With r2SCAN, we obtain for PtAuGa2 (space group C2/m, #12) a Fermi-level DOS including spin-orbit effects of 0.35 per eV per atom.
Calculations on La5SbS4 (space group I4/mmm, #139) with r2SCAN+rVV10 yield a Fermi-level DOS including spin-orbit effects of 0.47 per eV per atom.
With r2SCAN, we obtain for Dy5Au2Bi (space group I4/mcm, #140) a Fermi-level DOS including spin-orbit effects of 0.81 per eV per atom.
Calculations on Fe4CoIr7 (space group P-3m1, #164) with r2SCAN yield a Fermi-level DOS including spin-orbit effects of 0.89 per eV per atom and a cohesive energy including spin-orbit coupling of 5.71 eV/atom.
With r2SCAN+rVV10, we obtain for K3Tl2NpS6 (space group C2/m, #12) a Fermi-level DOS including spin-orbit effects of 0.42 per eV per atom.
With r2SCAN, we obtain for Y2HfIr4Si3 (space group P-4m2, #115) a Fermi-level DOS including spin-orbit effects of 0.36 per eV per atom and a cohesive energy including spin-orbit coupling of 6.48 eV/atom.
With r2SCAN, we obtain for Mg2Rh5SnB2 (space group P4/mbm, #127) a Fermi-level DOS including spin-orbit effects of 0.21 per eV per atom.
Calculations on LuPtP (space group P-6m2, #187) with r2SCAN yield a Fermi-level DOS including spin-orbit effects of 0.33 per eV per atom and a cohesive energy including spin-orbit coupling of 5.64 eV/atom.
Calculations on LaScAu4Al2 (space group R-3m) with r2SCAN yield a Fermi-level DOS including spin-orbit effects of 0.48 per eV per atom.
Calculations on Ca2Sc2Pb2O (space group I4/mmm) with r2SCAN yield a Fermi-level DOS including spin-orbit effects of 0.11 per eV per atom.
Calculations on Nb2Ni5Te6 (space group P-1, #2) with r2SCAN yield a Fermi-level DOS including spin-orbit effects of 0.46 per eV per atom.
Calculations on La2ScAu3Ge4 (space group P-4m2, #115) with r2SCAN yield a Fermi-level DOS including spin-orbit effects of 0.21 per eV per atom.
Calculations on ScHfRh2 (space group Fm-3m) with r2SCAN yield a Fermi-level DOS including spin-orbit effects of 0.78 per eV per atom and a cohesive energy including spin-orbit coupling of 6.13 eV/atom.
With r2SCAN, we obtain for Au4Al3 (space group I4/mmm, #139) a Fermi-level DOS including spin-orbit effects of 0.15 per eV per atom.
With r2SCAN, we obtain for Au4Al (space group I4/m, #87) a Fermi-level DOS including spin-orbit effects of 0.26 per eV per atom.
With r2SCAN, we obtain for Pd6Au3Zn (space group P21/m, #11) a Fermi-level DOS including spin-orbit effects of 0.67 per eV per atom.